First-principles data

With PBEsol+DMFT, we obtain for YMn3Zn9 in C2/m, monoclinic (remark: not the ground state) a maximum PM-phase persistent d-shell moment of 2.701 μ_B and a largest instantaneous d-shell magnetic moment of 3.042 μ_B.